{"compound": "CaMg(AsO4)F", "space_group": "C2/c", "system": "Mg vacancy", "method": "HSE", "ε(1+/2+) − E_v [eV]": 1.51, "E_c − ε(1+/2+) [eV]": 4.80, "ε(0/1+) − E_v [eV]": 1.60, "E_c − ε(0/1+) [eV]": 4.71, "ε(2-/0) − E_v [eV]": 1.81, "E_c − ε(2-/0) [eV]": 4.51}
{"compound": "VW3", "space_group": "#71", "method": "GGA-PBEsol", "cell volume per atom [A^3/atom]": 15.0}
{"compound": "CsRbY2Se4", "space_group": "P-6m2", "method": "r²SCAN", "min. optical phonon freq. at Γ (imag. as negative) [cm^-1]": 36.26, "lattice thermal conductivity (κ_xx + κ_yy + κ_zz)/3 at 300 K [W/mK]": 2.651, "κ_lat ⊥ c at 300 K [W/mK]": 3.337, "c-axis lattice thermal conductivity at 300 K [W/mK]": 1.279, "isotopically pure lattice thermal conductivity κ_pure at 300 K, averaged over x, y and z [W/mK]": 2.676}
{"compound": "K2Sn2Ge2O7", "space_group": "P-3m1", "method": "r²SCAN", "closest Ge–O contact distance [angstrom]": 1.75, "closest Sn–O contact distance [angstrom]": 2.09, "closest K–O contact distance [angstrom]": 2.85}